First-principles data

We ran r2SCAN+U+rVV10 on LiMoBr$_6$ (No. 12) and found that its enthalpy of formation is -0.76 eV per atom. We ran r2SCAN+SOC on inverse perovskite Sr$_3$PbO (remark: The undoped crystal's own electrons and holes change the coefficient by 10 μV/K or more up to 10¹⁹ per cm³ at 300 K, up to 10¹⁹ at 600 K and up to 10²⁰ at 900 K, and the second set's often at heavier doping and lower temperature too. Those values hang on the gap, and on giving electrons and holes the same relaxation time. r2SCAN usually makes a gap too narrow. HSE06 gives these bands a gap of 0.02 eV) and found that its intrinsic conductivity normalised by the relaxation time τ at room temperature is 0.93 ×10¹⁸ per Ω m s, its intrinsic conductivity normalised by the relaxation time τ at 600 K is 3.3 ×10¹⁸ per Ω m s and its intrinsic conductivity normalised by the relaxation time τ at 900 K is 6.2 ×10¹⁸ per Ω m s.